C12H14N2O2S4 (P21/c) by r2SCAN+rVV10 shifted to the HSE06 gap => theoretical energy difference ΔE (absorption onset minus band gap) 0.00 eV, direct absorption onset at α = 10 μm⁻¹ 2.06 eV, ideal solar cell efficiency η (thickness L = 0.5 μm, direct absorption) 21.7 %